a photodiode's simulation (drift-diffusion from r2SCAN and HSE06, with an input set by hand) run on AlN (aluminum nitride) in Pbam, wavelength: 193, thickness: 2000, diameter: 80, bias: 5, gap: HSE06, bands: semilocal, shift: 0.49 (remark: with an input set by hand) finished: quantum efficiency η at λ = 193 nm = 100 %